Calculated properties

At the r2SCAN level, Ru4MnVSi2 (R-3m, rhombohedral) shows a worst-axis ρ_0λ of 25.7 ×10⁻¹⁶ Ω m² and a current spin polarisation P of 80 %.

According to r2SCAN, Fe5Si (Cmmm, orthorhombic) has a worst-axis ρ_0λ of 11.9 ×10⁻¹⁶ Ω m² and a current spin polarisation P of 50 %.

According to r2SCAN, HgAgLa (P-6m2, hexagonal) has a worst-axis ρ_0λ of 21.5 ×10⁻¹⁶ Ω m².

At the r2SCAN level, Ru4Ta3Mg (I4/mmm, tetragonal) shows a worst-axis ρ_0λ of 32.5 ×10⁻¹⁶ Ω m².

At the r2SCAN level, MnPd2Pt9 (P4/mmm) shows a worst-axis ρ_0λ of 8.49 ×10⁻¹⁶ Ω m² and a current spin polarisation P of 20 %.

According to r2SCAN, UFe3B2 (P6/mmm) has a worst-axis ρ_0λ of 17.1 ×10⁻¹⁶ Ω m² and a current spin polarisation P of 29 %.

According to r2SCAN, Ga3InLa3 (C2/m, monoclinic) has a worst-axis ρ_0λ of 65.8 ×10⁻¹⁶ Ω m² and a current spin polarisation P of 24 %.

According to r2SCAN, Sc5SbSe5 (C2/m, monoclinic) has a worst-axis ρ_0λ of 28.4 ×10⁻¹⁶ Ω m².

According to r2SCAN, Co2La2Cl (P-6m2, hexagonal) has a worst-axis ρ_0λ of 82.4 ×10⁻¹⁶ Ω m² and a current spin polarisation P of -18 %.

According to r2SCAN, RhNiSi2 (P4mm, tetragonal) has a worst-axis ρ_0λ of 14.3 ×10⁻¹⁶ Ω m².

According to r2SCAN, Ru2LaAs2 (P4/nmm, tetragonal) has a worst-axis ρ_0λ of 26.0 ×10⁻¹⁶ Ω m².

At the r2SCAN level, ordered Ba0.2Ca0.8Zn (P4/mmm, tetragonal) shows a worst-axis ρ_0λ of 26.9 ×10⁻¹⁶ Ω m².

According to r2SCAN, InTi2N (P63/mmc, hexagonal) has a worst-axis ρ_0λ of 18.0 ×10⁻¹⁶ Ω m².

According to r2SCAN, Sm2Rh3Ge (R-3m) has a worst-axis ρ_0λ of 17.9 ×10⁻¹⁶ Ω m².

At the r2SCAN level, Fe9ZrY2 (R-3m, rhombohedral) shows a worst-axis ρ_0λ of 26.8 ×10⁻¹⁶ Ω m² and a current spin polarisation P of 38 %.

At the r2SCAN+U level, Li4V2(HPO4)3(PO4) (P1) shows a worst-axis ρ_0λ of 416 ×10⁻¹⁶ Ω m² and a current spin polarisation P of 100 %.

At the r2SCAN level, La5Pt4Au (Immm) shows a worst-axis ρ_0λ of 19.1 ×10⁻¹⁶ Ω m².

According to r2SCAN, Cu6LaSr2 (P6/mmm, hexagonal) has a worst-axis ρ_0λ of 16.4 ×10⁻¹⁶ Ω m².

At the r2SCAN level, AlCu3Ti2 (P63/mmc, hexagonal) shows a worst-axis ρ_0λ of 14.8 ×10⁻¹⁶ Ω m² and a current spin polarisation P of -29 %.

According to r2SCAN, Cr2VB6 (P6/mmm, hexagonal) has a worst-axis ρ_0λ of 26.5 ×10⁻¹⁶ Ω m².

According to r2SCAN, Ag3RhMg4 (P4/mmm, tetragonal) has a worst-axis ρ_0λ of 16.9 ×10⁻¹⁶ Ω m².

According to r2SCAN+rVV10, TiInPdTe3 (P21/m, monoclinic) has a worst-axis ρ_0λ of 136 ×10⁻¹⁶ Ω m².

At the r2SCAN level, Ca2Au3Sn (Fmmm) shows a worst-axis ρ_0λ of 30.5 ×10⁻¹⁶ Ω m².

According to r2SCAN, Pt7InSb2 (I4/mmm) has a worst-axis ρ_0λ of 17.9 ×10⁻¹⁶ Ω m².